Fe13Si2 (space group P-1, no. 2) was studied in DFT-r2SCAN, where its energy above hull equals 11 meV/atom, its cohesive energy equals 4.79 eV/atom, its states at Fermi level equals 0.52 per eV per atom, its unenhanced Sommerfeld coefficient equals 18.3 mJ/(mol K²) and its density equals 7.51 g/cm³.
Co2PdNi (space group I-4m2) was studied in PBEsol+DMFT, where its electronic heat capacity coefficient γ equals 149.88 mJ/(mol K²).